Computed values

| Compound | Space group | Method | Result |
|---|---|---|---|
| NbSn2S4Se2 | Cm, #8 | PBE+D3(BJ) | volume of the unit cell (Z = 2) 410.3 Å³; volume per atom 22.79 Å³ |
| CaBeSi2As4 | I-4 | r2SCAN+rVV10 | cell volume V (Z = 2) 362.5 Å³ |